Calculated properties

| Compound | Space group | Functional | Result |
|---|---|---|---|
| monoclinic Ba2SnPbS4 (barium tin lead sulfide) | P2_1 | PBE | unit cell volume 499.2 Å³; number of atoms in the cell 16 |
| monoclinic C18H20 | P2_1/c | r²SCAN+rVV10 | unit cell volume (Z = 2) 624.7 Å³ |
| Re3AsS3 | R-3 | r²SCAN | unit cell volume (hexagonal axes, Z = 6) 801.8 Å³ |
| InAl4 | R-3m | r²SCAN | unit cell volume (hexagonal axes) 1646 Å³; number of formula units Z 18 |
| B2 NiGa | Pm-3m | PBEsol | unit cell volume (Z = 1) 23.70 Å³; volume per atom 11.85 Å³ |
| Mo2Ni6Ge3 | Pmmn | PBE | unit cell volume (22 atoms) 281.8 Å³; volume per atom 12.81 Å³ |
| monoclinic ZrGeTe3 | C2/m | r²SCAN+rVV10 | unit cell volume (20 atoms) 620.8 Å³ |
| Mg3Zn3S2Se2Te2 | C2 | MACE-MPA-0 (machine-learned potential) | unit cell volume (24 atoms) 630.9 Å³ |
| monoclinic K3PbSe3 (potassium lead selenide) | C2/m | r²SCAN | unit cell volume (28 atoms) 993.3 Å³; volume per atom 35.48 Å³ |
| tetragonal LiZn2InO4 (lithium zinc indium oxide) | I-42m | MACE-MPA-0 (machine-learned potential) | unit cell volume 205.4 Å³; number of formula units Z 2 |
| tetragonal ordered Ta0.5Nb0.5Ru | P4mm | PET-MAD-S 1.6 (machine-learned potential) | unit cell volume (16 atoms) 254.3 Å³; volume per atom 15.89 Å³ |
| orthorhombic Rb2NiAs2 (rubidium nickel arsenide) | Pnma | r²SCAN | unit cell volume (Z = 4) 604.6 Å³ |